Simulation summary

crystal	symmetry	functional	result
Cd7Rh4Sc5	P4/mmm	r2SCAN	unit-cell volume (Z = 1) 306.7 Å³; volume per atom 19.17 Å³
L12 Co3Nb	Pm-3m	PBEsol	unit-cell volume 46.03 Å³; number of atoms in the cell 4